Simulation summary

* Al3B3Sb4As2 (space group P3m1, trigonal), biaxially strained by -2.4% in the (0001) plane, cell otherwise fixed: r2SCAN density of states within about 0.4 eV of the Fermi energy 0.130 states/eV per atom, energy relative to the unstrained structure 14.35 meV per atom, average in-plane stress (tensile positive) -4.451 GPa
* Cr4TiSe8 (space group P-3m1), As substituting for Se (4-fold site), 1 in 16: r2SCAN density of states within about 0.4 eV of the Fermi energy 0.311 states/eV per atom, spin polarization P close to the Fermi level 53.05 %, net spin magnetisation per cell 22.76 μB, maximum local spin moment 3.089 μB
* TaNiP (space group Pnma, orthorhombic): LDA density of states within about 0.4 eV of the Fermi energy 0.353 states/eV per atom
* Zr8C4O (space group P-4m2, tetragonal): rSCAN density of states within about 0.4 eV of the Fermi energy 0.484 states/eV per atom
* Fe13Sn3 (space group Pm-3m, cubic): PBEsol density of states within about 0.4 eV of the Fermi energy 0.888 states/eV per atom, spin polarization P close to the Fermi level -25.23 %, maximum local spin moment 2.625 μB
* SrLaVO4 (space group Cmcm, orthorhombic): WC density of states within about 0.4 eV of the Fermi energy 0.297 states/eV per atom, spin polarization P close to the Fermi level 76.80 %, maximum local spin moment 1.648 μB
* TaMo7W (space group Imm2): PBEsol density of states within about 0.4 eV of the Fermi energy 0.526 states/eV per atom, excess enthalpy over a mechanical mixture of I4/mmm TaW8 and I4/mmm TaMo8 -4.807 meV per atom
* Ta2TiRh9 (space group P-3m1, trigonal): r2SCAN density of states within about 0.4 eV of the Fermi energy 0.615 states/eV per atom